## BaCaYInTe4 in P2/m, temperature: 300
DFT-r2SCAN results
κph ∥ c (300 K, BTE, r2SCAN): 0.80 W/(m K)

## ZnCu2SiTe2S2 in #42, temperature: 300
DFT-r2SCAN results
κph ∥ c (300 K, BTE, r2SCAN): 4.33 W/(m K)

## Al4Be4C2Se3S3 in #25, temperature: 300
DFT-r2SCAN results
κph ∥ c (300 K, BTE, r2SCAN): 20.84 W/(m K)
lattice thermal conductivity enhancement on isotopic purification at 300 K (r2SCAN): 22.3 %